compound	space group	system	method	remark	result
orthorhombic barium aluminate (BaAl2O4)	#40	conduction-band electrons	r2SCAN + SOC	-	(PF/τ)_max (300 K) 2.8 ×10¹⁰ W/(m K² s); (PF/τ)_max (600 K) 7.8 ×10¹⁰ W/(m K² s); (PF/τ)_max (900 K) 14 ×10¹⁰ W/(m K² s)
SiO2(110) (I-42d)/Sb2Te2Se(0001)	-	-	r2SCAN+rVV10	-	minimum distance across the interface d_min 2.59 Å
tetragonal Mo6IrPt	#123	-	HSEsol	-	calculated electronic band gap 0.0 eV
o'-P2O5	Pnma	interstitial Cu	HSE06 hybrid DFT	further charges may be stable	(1+/2+) thermodynamic transition level above the valence band edge 1.84 eV; (1+/2+) thermodynamic transition level below the conduction band edge 5.59 eV; (1−/1+) thermodynamic transition level above the valence band edge 4.96 eV; (1−/1+) thermodynamic transition level below the conduction band edge 2.47 eV
CsKNa2Li12Si4O16	I4/m	holes	HSE06 + SOC	-	Seebeck coefficient at 300 K and a carrier concentration of 1e+18 cm⁻³ 699 μV K⁻¹; Seebeck coefficient at 300 K and a carrier concentration of 1e+19 cm⁻³ 501 μV K⁻¹; Seebeck coefficient at 300 K and a carrier concentration of 1e+20 cm⁻³ 304 μV K⁻¹; Seebeck coefficient at 300 K and a carrier concentration of 1e+21 cm⁻³ 121 μV K⁻¹
monoclinic LaCl2F	#15	-	r2SCAN shifted to the HSE06 gap	-	zero-frequency electronic refractive index 1.74; high-frequency dielectric constant 3.01; 589 nm refractive index 1.76; long-wavelength Δn 0.061; Δn(589 nm) 0.066; reciprocal dispersive power 49
tetragonal TlBr2	#88	-	r2SCAN + SOC	-	valence-band spin splitting Δv 0.00 meV; VB spin-splitting coefficient α 0.00 eV Å; spin-splitting energy ΔE (CB) 0.00 meV; k-linear conduction-band spin-splitting coefficient 0.00 eV Å
RhTe(10-10)/Cu(110), fit 3	-	-	r2SCAN+rVV10	-	ideal work of separation 1.92 J/m^2; minimum distance across the interface d_min 2.45 Å; contact potential 0.270 eV
rhombohedral Na3Y3IrO8	#166	-	r2SCAN shifted to the HSE06 gap	-	zero-frequency electronic refractive index 1.92; high-frequency dielectric constant 3.67; 589 nm refractive index 1.97; long-wavelength Δn 0.207; Δn(589 nm) 0.295; direct absorption onset at α = 1 μm⁻¹ 1.83 eV
YbPO4	I41/amd	-	rev-vdW-DF2	-	magnetic moment per atom 0.2 μ_B/atom
monoclinic Cu2HgSiSe3S	#8	-	r2SCAN + SOC	The undoped crystal's own electrons and holes change the coefficient by 10 μV/K or more up to 10¹⁹ per cm³ at 600 K and up to 10²⁰ at 900 K, and the second set's often at heavier doping and lower temperature too. Those values, of which some even have their sign reversed, hang on the gap, and on giving electrons and holes the same relaxation time. r2SCAN usually makes a gap too narrow. HSE06 gives these bands a gap of 1.05 eV	undoped electrical conductivity over relaxation time along the third principal axis at 300 K 0.0013 ×10¹⁸ per Ω m s; undoped electrical conductivity over relaxation time along the third principal axis at 600 K 0.12 ×10¹⁸ per Ω m s; undoped electrical conductivity over relaxation time along the third principal axis at 900 K 0.68 ×10¹⁸ per Ω m s
rhombohedral Mg2HgZn2O5	#160	-	r2SCAN meta-GGA	-	reciprocal of the direction-averaged inverse hole effective mass 0.568 m_0
tetragonal Ag5Au	#123	-	r2SCAN meta-GGA	-	average Bader charge of Ag 0.05 e; average Bader charge of Au -0.23 e
rhombohedral CaPu2F7	#166	-	r2SCAN meta-GGA	-	Pu local moment 4.71 μB
Sr2Pt3ZnSi4	P-4m2	neutral Zn vacancy, Zn-rich	r2SCAN meta-GGA	-	defect formation energy without geometry optimisation 1.25 eV; total moment difference (final − initial) 0.0 μB
trigonal Rh3In2Sn	#164	-	r2SCAN meta-GGA	-	average Bader charge of Rh -0.69 e; average Bader charge of In 0.70 e; average Bader charge of Sn 0.66 e
monoclinic CuNbO3	#12	(110) slab, top layer O, then O and NbO, from the bulk band edges	r2SCAN meta-GGA	-	VBM depth below vacuum 6.3 eV
monoclinic Sr2TiO(PO4)2	#9	oxygen self-interstitial, at the allowed chemical potentials that minimize its formation energy	r2SCAN with HSE06 band edges	-	defect formation energy of the +2 charge state for EF at the valence band edge 0.35 eV; defect formation energy of the +1 charge state for EF at the valence band edge 1.25 eV; defect formation energy of the 0 charge state for EF at the valence band edge 2.86 eV; defect formation energy of the -1 charge state for EF at the valence band edge 6.31 eV; defect formation energy of the -2 charge state for EF at the valence band edge 8.66 eV
Rh(001) bonded to ZrN(110)	-	-	r2SCAN+rVV10	-	ideal work of separation 4.46 J/m^2; Wad (capped at 2γ_metal) 4.46 J/m^2; contact angle θ 63.2 deg; interfacial separation 1.98 Å
rhombohedral RbNa2AcI6	#146	-	r2SCAN+rVV10	-	formation energy relative to the convex hull 67 meV atom⁻¹; cohesive energy per atom 3.18 eV atom⁻¹; density 4.23 g/cm^3; E_form (SOC) -1.601 eV atom⁻¹
In2WO6	Pnnm	-	r2SCAN meta-GGA	-	In 5s electron count per atom (filled states) 0.5; indium 5s band centre (filled states only, valence band top at zero) -4.84 eV; In 5p electron count per atom (filled states) 0.6; indium 5p band centre (filled states only, valence band top at zero) -3.15 eV; W 5d electron count per atom (filled states) 3.0; tungsten 5d band centre (filled states only, valence band top at zero) -4.11 eV
Sr3CuTa2O9	C2/m	-	r2SCAN meta-GGA	-	conduction-band effective mass 4.70 m_0
monoclinic K3Nd2SmSe6	#12	-	r2SCAN+rVV10	-	volume per atom 30 Å³/atom
monoclinic bismuth nickel manganese oxide (Bi2NiMnO6)	#14	(010) slab, top layer O, then O and Bi	r2SCAN+U	-	local magnetic moment of the topmost Ni atoms 1.62 μB; local magnetic moment of the topmost Mn atoms 3.20 μB
FeIr3	Pm-3m	-	DFT-LDA	-	DOS within ~0.4 eV of EF 1.342 states/eV per atom; spin polarization near the Fermi level 2.87 %; maximum site-projected spin moment 0.757 μB
ZrW2(111)/HgCdTe2(001) [zincblende (100)]	-	-	r2SCAN+rVV10	-	minimum distance across the interface d_min 2.71 Å; interfacial dipole -0.75 eV
monoclinic Ba2GaSnP	#11	-	r2SCAN meta-GGA	-	lattice constant a 7.906 Å; lattice constant b 4.593 Å; cell parameter along the c axis 10.12 Å; density 4.686 g/cm^3; mean nearest-neighbour distance 2.716 Å; conventional unit cell angle β 107.7 deg
tetragonal Cs5AgBr4	#139	-	PBEsol+D3(BJ)	-	reciprocal of the direction-averaged inverse hole effective mass 0.509 m_0
cubic YScF6	#225	-	DFT-LDA	-	lowest optical phonon frequency at Γ (imaginary shown as negative) 16.19 1/cm; mean clamped-ion dielectric constant 2.124; directionally averaged long-wavelength refractive index 1.457; refractive index difference ne − no 0.000
tetragonal BaCu2S2	#141	(001)-plane biaxial strain: -3%	DFT (PBEsol)	-	lowest optical phonon frequency at Γ (imaginary shown as negative) -30.64 1/cm
rhombohedral ordered Hf0.75Zr0.25Se2	#166	-	r2SCAN+rVV10	-	Hf 5d electron count per atom (filled states) 2.7; Zr 4d electron count per atom (filled states) 2.6; Se 4p electron count per atom (filled states) 4.5; selenium 4p band centre (filled states only, valence band top at zero) -2.56 eV
ilmenite-type MgSnO3	R-3	interstitial Sn, in the growth that favours it most	r2SCAN with HSE06 band edges	-	defect formation energy of the +4 charge state for EF at the valence band edge -7.96 eV; defect formation energy of the +1 charge state for EF at the valence band edge 4.17 eV; defect formation energy of the 0 charge state for EF at the valence band edge 7.95 eV